{"compound": "IrAsBr", "space_group": "P-3m1", "method": "HSE06", "calculated minimum direct energy gap [eV]": 2.35}
{"compound": "Hg2AlSBr2", "space_group": "P-1", "method": "r2SCAN+rVV10", "calculated density [g/cc]": 6.18, "E_hull (compound itself excluded from the hull) [meV per atom]": -6, "atomisation energy per atom [eV/atom]": 2.68}